1. amorphous Hf33.33O66.67, S substitutional on O, site-averaged, E_F at the VBM, relative to orthorhombic S8 and O2 molecules: DFT (r2SCAN) (remark: the same calculation in HSE06 failed its lab check; a learned potential made the glass) defect formation energy E_f in the +1 charge state 3.28 eV, defect formation energy E_f in the 0 charge state 4.14 eV, defect formation energy E_f in the -1 charge state 8.16 eV
2. monoclinic Sr2CaNpO6 in P21/c, #14: DFT (r2SCAN) magnetisation μ_0M 0.077 T
3. monoclinic BaPd3Te2 in C2/m, #12: DFT (r2SCAN) theoretical band gap E_g 0.00 eV
4. orthorhombic ZnSiO3 in Cmme, #67: hybrid DFT (HSE06) theoretical smallest direct gap 5.82 eV, calculated density 3.35 g/cm^3, signed distance to the hull of all other phases (positive above) 32 meV per atom [measured: ZnSiO3 (ilmenite, R-3): density = 5.253 g/cm³ (X-ray density, powder X-ray diffraction)]
5. tetragonal YMn2P2 in I4/mmm, #139: DFT (r2SCAN) electric field gradient V_zz at P 2.41 ×10²¹ V/m², P-site field-gradient asymmetry parameter 0.38
6. monoclinic Rb2Li2PbO4 in C2/m, #12: DFT (r2SCAN) m_e* 0.47 m_0
7. monoclinic Tl3Ce2YSe6 in C2/m, #12: r2SCAN+rVV10 ∂E_g/∂p -20.4 meV/GPa, theoretical band-gap deformation potential dE_g/d ln V 0.87 eV, theoretical derivative of the smallest direct gap with respect to ln V 0.89 eV, K 42.8 GPa
8. AgAlGeTe4 in I-4: r2SCAN+rVV10 electric field gradient V_zz at Ag 1.71 ×10²¹ V/m², Ag-site field-gradient asymmetry parameter 0.00, electric field gradient V_zz at Al 0.66 ×10²¹ V/m², Al-site field-gradient asymmetry parameter 0.00, absolute value of the nuclear quadrupole coupling constant of aluminum 2.36 MHz, maximum aluminum nuclear quadrupole resonance (NQR) frequency 0.707 MHz